DFT results

Task: estimate the r²SCAN result for Zr2VCr2N5 (R3m) (remark: another spin order may be lower).
Answer: total magnetic moment 6.14 μB/formula unit

Q: What does r2SCAN+U give for LiFePO4 (Cmcm)?
A: The total magnetic moment is 0.00 μB/formula unit.

Q: What does r2SCAN0 give for Ag8Bi7MoF32 (C2/m) (remark: the magnetic order is undecided)?
A: The total magnetic moment is 3.00 μB/formula unit.

Q: What does r²SCAN give for TiNbGaGe3 (C2)?
A: The total magnetic moment is 0.00 μB/formula unit.

Q: What does PBE give for CsCl-type PdBe?
A: The total magnetic moment is 0.00 μB/formula unit.

Task: estimate the r²SCAN result for CrMnSnO6 (P42nm) (remark: other calculations of this phase find no net moment).
Answer: total magnetic moment 5.00 μB/formula unit

Q: What does LDA+U give for SrGdO4 (Cm) (remark: doubtful: the cells may be in different spin or electronic states, so their differences needn't come from the stated change; another spin order may be lower)?
A: The total magnetic moment is 6.00 μB/formula unit.

Task: estimate the r2SCANh result for hexagonal Al4SiC4.
Answer: total magnetic moment 0.00 μB/formula unit

Q: What does r²SCAN give for NaEuAsS4 (Ama2)?
A: The total magnetic moment is 0.00 μB/formula unit.

Task: estimate the PBEsol result for AgCo2Sn (F-43m) (remark: another spin order may be lower).
Answer: total magnetic moment 2.88 μB/formula unit

Task: estimate the rev-vdW-DF2 result for wurtzite-derived Mg2SbN3.
Answer: total magnetic moment 0.00 μB/formula unit

Task: estimate the r²SCAN result for La4Ge2As (I-42d).
Answer: total magnetic moment 0.00 μB/formula unit